formula; space group; method; Re(ε) at 633 nm; imaginary part of the dielectric function at 633 nm
Sr2NiPd3Ga4; P-4m2; r2SCAN; -11; 12